r²SCAN gives TaVCo2Si2 [Pmc2_1, no. 26] a smallest principal value of the plasma frequency tensor of 0.97 eV, a max. eigenvalue of the ωp tensor of 1.47 eV, an ωp,a of 1.47 eV, a Drude plasma frequency for E ∥ b of 1.19 eV, an unscreened plasma frequency along c of 0.97 eV and a square root of the Fermi-surface average of v_F² of 1.73 10⁵ m/s.